Calculated properties

[DFT (r2SCAN)] orthorhombic Pt₅Pd₅Y₂ [Pmmm]: Bader partial charge averaged over Y sites = 1.95 e, Bader partial charge averaged over Pd sites = -0.29 e, Bader partial charge averaged over Pt sites = -0.49 e
[DFT (r2SCAN)] rhombohedral Rb₂TiI₆O₁₈ [R3̄]: conduction-band Fröhlich electron–phonon coupling constant = 5.97, Fröhlich α (holes) = 7.74, mean polar LO phonon energy = 46 meV
[r2SCAN+D3(BJ)] tetragonal AlGaBeSe₄ [I4̄], +1.6% equibiaxial strain in (001), other strain components zero: strain energy = 4.184 meV per atom, half-trace of the in-plane stress tensor (compression negative) = 1.834 GPa
[DFT (r2SCAN)] rhombohedral UNa₇S₆ [R3]: largest spin magnetic moment in an atom-centered sphere = 1.21 μ_B
[r2SCAN-L] Sn3Si5C6Ge2 [P3m1] (remark: doubtful: it includes the strain energy of another functional's geometry): ΔH_f = 0.35 eV per atom
[DFT (r2SCAN)] cubic IrMnLiH₆ [F4̄3m]: separation of the two highest valence bands in the VBM spin channel = 0.00 eV
[DFT (r2SCAN)] tetragonal AlAsO₄ [I4̄], T/K = 600: cubic anharmonic force as a percentage of the harmonic force at classical thermal displacements = 20
[hybrid DFT (HSE06)] orthorhombic SnSeTe [I2₁2₁2₁] (remark: doubtful: two programs disagree under PBEsol): c-axis lattice parameter = 10.82 Å
[AM05] tetragonal CuPdPtHf [I4̄m2]: DOS within ~0.2 eV of E_F = 0.358 states/eV per atom, Fermi velocity averaged over the Fermi surface = 5.588 10⁵ m/s
[DFT (r2SCAN)] cubic SnRhNiTi [F4̄3m]: ε_2 at 0.5 eV excluding the intraband (Drude) term = 28, ε_2 at 0.75 eV excluding the intraband (Drude) term = 39, ε_2 at 1 eV excluding the intraband (Drude) term = 21, ε_2 at 1.25 eV excluding the intraband (Drude) term = 17, ε_2 at 1.5 eV excluding the intraband (Drude) term = 22, ε_2 at 2 eV excluding the intraband (Drude) term = 21
[r2SCAN+U] orthorhombic Cr₃CsO₈ [Pnma]: E_above_hull = 6 meV per atom, mass per unit volume = 3.73 g/cc
[DFT (r2SCAN)] hexagonal Ga₂La [P6/mmm], uniaxially strained by +1% along [11̄00]: unit-cell edge length a = 4.325 Å, c-axis lattice parameter = 4.483 Å, mass per unit volume = 6.403 g/cc, mean nearest-neighbor separation = 2.771 Å, distance from gallium to the closest atom in its first coordination shell = 2.485 Å, first-shell Ga bond distance (max.) = 2.498 Å; vs observed: unstrained Ga2La (AlB2 type, P6/mmm): a = 4.32, c = 4.396 Å
[DFT (r2SCAN)] hexagonal LaH₃S₃O₁₂ [P6₃]: electric field gradient V_zz at La = 0.78 ×10²¹ V/m², η_Q(La) = 0.00, magnitude of C_Q(La) = 3.87 MHz, highest La NQR frequency = 0.828 MHz, electric field gradient V_zz at H = 3.53 ×10²¹ V/m², η_Q(H) = 0.13
[r2SCAN+rVV10] Ca3DySb3 [Cc]: splitting of the top two valence bands = 0.00 eV
[hybrid DFT (HSE06)] orthorhombic MgSiP₂ [Pna2₁], O_{P} defect, at (0.05, 0.61, 0.36), Wyckoff 4a: transition level ε(+/0) measured from the VBM = 1.17 eV, transition level ε(+/0) measured down from the CBM = 1.38 eV, transition level ε(0/-) measured from the VBM = 1.39 eV, transition level ε(0/-) measured down from the CBM = 1.16 eV
[r2SCAN with HSE06 band edges] cubic La₂O₃, F_{O} defect, growth conditions most conducive to defect formation (remark: further charges may be stable): ΔE_f(q = +1) with the Fermi energy at the VBM = -3.91 eV
[DFT (r2SCAN)] tetragonal SnZn₂HgLi₂S₆(101) slab [P4̄]: E_surf = 0.57 J m⁻²
[DFT (r2SCAN)] tetragonal GaPd₆Ge [I4̄2m]: ε_2 at 0.5 eV excluding the intraband (Drude) term = 44, ε_2 at 0.75 eV excluding the intraband (Drude) term = 29, ε_2 at 1 eV excluding the intraband (Drude) term = 41, ε_2 at 1.25 eV excluding the intraband (Drude) term = 45, ε_2 at 1.5 eV excluding the intraband (Drude) term = 32, ε_2 at 2 eV excluding the intraband (Drude) term = 24
[DFT (r2SCAN)] tetragonal Zn₂UCeSb₂O₂ [P4mm]: V/N = 20.6 Å³/atom
[DFT (r2SCAN)] CoPd3In2Se6 [P-3m1]: ε_2 at 0.5 eV excluding the intraband (Drude) term = 5.2, ε_2 at 0.75 eV excluding the intraband (Drude) term = 16, ε_2 at 1 eV excluding the intraband (Drude) term = 36, ε_2 at 1.25 eV excluding the intraband (Drude) term = 33, ε_2 at 1.5 eV excluding the intraband (Drude) term = 26, ε_2 at 2 eV excluding the intraband (Drude) term = 20
[DFT (r2SCAN)] pyrite-type SnO₂, T/K = 300: phononic part of the thermal conductivity = 20 W/mK, lattice thermal conductivity κ_pure of isotopically pure material = 21 W/mK, lattice thermal conductivity at a grain size of 100 nm = 11 W/mK, phonon thermal diffusivity D_ph = 7.2 mm²/s, constant-volume heat capacity = 2.78 MJ/(m³ K), anharmonic phonon linewidth as a percentage of phonon frequency (weighted by heat capacity) = 1.0; vs observed: SnO2 (P42/mnm): thermal conductivity = 30.3 W/(m K) (ceramic, 311 K, 98% SnO2, bulk density 6.62 g/cm3)
[r2SCAN+rVV10] monoclinic ZnCs₄H₆ [Cm]: computed band gap = 3.17 eV
[DFT (r2SCAN)] orthorhombic GaPd [Pnma], NSP calculation: computed band gap = 0.00 eV
[DFT (r2SCAN)] trigonal K₃Nb₃O₁₂B₂ [P31m]: 3p orbital population per K atom (occupied states) = 6.0, barycentre of the filled part of the K 3p band referenced to the valence band edge E_v = -11.39 eV, 4d orbital population per Nb atom (occupied states) = 2.5, barycentre of the filled part of the Nb 4d band referenced to the valence band edge E_v = -3.60 eV, 2p orbital population per B atom (occupied states) = 1.1, barycentre of the filled part of the B 2p band referenced to the valence band edge E_v = -4.33 eV